RbNbSBr4 (space group C2); r²SCAN+rVV10; volume 30.7 Å³/atom
Yb2EuSbBr3 (space group P4/mmm, #123); r²SCAN+rVV10; volume 32.2 Å³/atom
ZrBa2Li2S5 (space group C2/m, #12), (001) in-plane biaxial strain of +1%; DFT-PBEsol; volume 22.8 Å³/atom
AgAlSnTe2S2 (space group C2); MACE-MPA-0+D3(BJ) (machine-learned potential); volume 27.6 Å³/atom